First-principles data

According to r²SCAN, Mn₃Fe₂ (No. 166) has a plasma energy of 3.75 eV, a root-mean-square Fermi velocity of 3.16 ×10⁵ m/s, a λ × ρ0 of 12.3 ×10⁻¹⁶ Ω m², a ħω_p,min of 2.09 eV, a largest principal value of ωp of 4.34 eV and a resistivity–mean free path product along the best axis of 9.22 ×10⁻¹⁶ Ω m².

According to r²SCAN, CaMgAu4 (C2/m) has a plasma energy of 5.77 eV, a root-mean-square Fermi velocity of 8.83 ×10⁵ m/s, a λ × ρ0 of 14.0 ×10⁻¹⁶ Ω m², a ħω_p,min of 4.95 eV, a largest principal value of ωp of 6.66 eV and a resistivity–mean free path product along the best axis of 10.9 ×10⁻¹⁶ Ω m².

At the r²SCAN level, ScMg2Cu3 (P4/mmm) shows a plasma energy of 5.85 eV, a root-mean-square Fermi velocity of 6.99 ×10⁵ m/s, a λ × ρ0 of 10.8 ×10⁻¹⁶ Ω m², a ħω_p,min of 5.47 eV, a largest principal value of ωp of 6.02 eV and a resistivity–mean free path product along the best axis of 10.5 ×10⁻¹⁶ Ω m².

According to r²SCAN, YIrSn₂ (No. 63) has a plasma energy of 3.58 eV, a root-mean-square Fermi velocity of 5.18 ×10⁵ m/s, a λ × ρ0 of 22.8 ×10⁻¹⁶ Ω m², a ħω_p,min of 3.28 eV, a largest principal value of ωp of 3.86 eV and a resistivity–mean free path product along the best axis of 20.6 ×10⁻¹⁶ Ω m².